Calculated properties

Cu3Au-type HfIr$_3$; AM05; unit cell volume 59.86 Å³; number of atoms in the cell 4
Mg$_3$CuS$_3$Se in No. 8; HSE06; unit cell volume 357.1 Å³; number of atoms in the cell 16
rock-salt rubidium bromide; PBE; unit cell volume (Z = 4) 345.5 Å³
KPbYBr$_6$ in No. 163; r2SCAN+rVV10; unit cell volume 659.0 Å³; number of atoms in the cell 18
Ga$_2$AlPAs$_2$ in No. 6; SevenNet-0 (machine-learned potential); unit cell volume 271.9 Å³; number of atoms in the cell 12; volume per atom 22.66 Å³
HfTa$_2$Cu in No. 123; PBEsol; unit cell volume (Z = 1) 67.89 Å³
cubic zinc telluride; mBEEF; unit cell volume 233.5 Å³; number of atoms in the cell 8
Cd$_6$S$_4$SeTe in No. 156; PBEsol; unit cell volume 320.4 Å³; number of atoms in the cell 12; volume per atom 26.70 Å³
Ti$_2$W$_2$C$_3$ in No. 139; r2SCAN; unit cell volume 160.9 Å³; number of atoms in the cell 14; volume per atom 11.49 Å³
Ca$_2$MgCo$_2$ in No. 71; r2SCAN (remark: doubtful: it relaxed to a cell whose proportions differ from the given one's by over 8%); unit cell volume 217.7 Å³; number of formula units Z 2
AlGa$_3$N$_2$P$_2$ in No. 156; r2SCAN+D3(BJ)-ATM; unit cell volume (8 atoms) 123.2 Å³; volume per atom 15.40 Å³
rock-salt barium telluride; HSE06; unit cell volume 350.0 Å³; number of formula units Z 4; volume per atom 43.75 Å³
SnGe$_7$ in No. 25; GFN1-xTB (tight binding); unit cell volume 403.6 Å³; number of atoms in the cell 16
Ta$_2$Nb$_3$VC$_6$ in No. 156; LDA; unit cell volume 127.0 Å³; number of atoms in the cell 12; volume per atom 10.59 Å³
YNi6Sn2 in P6mm; r2SCAN; unit cell volume 267.3 Å³; number of formula units Z 2
MgHf$_4$Zn in No. 123; r2SCAN; unit cell volume 125.9 Å³; number of atoms in the cell 6